Y₈Ge₃Te₅ in R3̄m by r²SCAN+rVV10 → permittivity at 633 nm (ε1) 6.5, permittivity at 633 nm (ε2) 11
Pu₃Pd₄ in R3̄ by DFT (r2SCAN) → permittivity at 633 nm (ε2) 20
LiMgGe in Pmmn by DFT (r2SCAN) → permittivity at 633 nm (ε1) 11, permittivity at 633 nm (ε2) 3.5
La₂Cu₃Ga₂ in C2/m by DFT (r2SCAN) → permittivity at 633 nm (ε1) -6.4, permittivity at 633 nm (ε2) 14